{"formula": "orthorhombic RuGaO₄", "sg": "Cmmm", "case": "gap: HSE06, wavelength: 332, period: 134, width: 40, height: 201", "xc": "r2SCAN, with independent particles", "332 nm refractive index (RI) of the film": 2.03, "k_film(332 nm)": 0.70}